Simulation summary

CsCl-type LiHg; r2SCAN; cell volume (Z = 1) 36.42 Å³; volume per atom 18.21 Å³
Au1 Co1 Sn8 (#21); LDA; cell volume (Z = 2) 450.8 Å³; volume per atom 22.54 Å³
Al3 Cu1 Ni1 (#156); SevenNet-l3i5 (machine-learned potential); cell volume 71.74 Å³; number of atoms in the cell 5
Al1 Nb2 V3 (#166); r2SCAN+D3(BJ); cell volume (hexagonal axes, Z = 3) 268.9 Å³
Cu8 Ir1 (#139); SevenNet-l3i5 (machine-learned potential); cell volume 220.8 Å³; number of atoms in the cell 18; volume per atom 12.27 Å³
Al1 B5 N6 (#8); GFN1-xTB (tight binding); cell volume (Z = 2) 162.4 Å³
BaTe (Pm-3m); r2SCAN+rVV10; cell volume 74.96 Å³; number of atoms in the cell 2
F6 Ga1 Rb1 Tl2 (#225); r2SCAN; cell volume (40 atoms) 726.0 Å³; volume per atom 18.15 Å³
Ag5 O6 Pb2 (#162); r2SCAN; cell volume 198.1 Å³; number of atoms in the cell 13; volume per atom 15.24 Å³
Al2 B2 Ga1 N5 (#44); r2SCAN; cell volume (Z = 2) 172.7 Å³
SrPbS2 (R-3m); HSE06; cell volume (hexagonal axes) 326.2 Å³; number of formula units Z 3
Al2 Hf1 O5 (#14); r2SCAN; cell volume (32 atoms) 358.4 Å³
Ir3 Ni1 Si2 (#115); r2SCAN+rVV10; cell volume (Z = 1) 84.39 Å³
Ba4Au8SnBiAs6 (I-42m); PET-OMat-S (machine-learned potential); cell volume 1001 Å³; number of formula units Z 2
Pb2ZnSSe2 (P-3m1); HSE06; cell volume (Z = 1) 147.9 Å³
Si1 W1 (#129); r2SCAN-L; cell volume (4 atoms) 56.51 Å³; volume per atom 14.13 Å³
SmNi4Si (Cmmm); r2SCAN; cell volume 162.8 Å³; number of atoms in the cell 12
Al3 La1 Pt1 (#107); r2SCAN; cell volume 204.1 Å³; number of formula units Z 2
PbBi2S4 (Pnma); HSEsol; cell volume 683.5 Å³; number of atoms in the cell 28; volume per atom 24.41 Å³
Re1 V2 (#136); r2SCAN; cell volume (Z = 10) 423.6 Å³
Pd7 Se2 (#14); PBEsol; cell volume 275.6 Å³; number of atoms in the cell 18
O4 Ru1 W1 (#65); PBE; cell volume 132.9 Å³; number of formula units Z 2
Pb2 Pd1 (#139); PBE+D3(BJ); cell volume (Z = 2) 141.7 Å³
Be1 Cs2 S2 (#14); r2SCAN+rVV10; cell volume (Z = 4) 640.0 Å³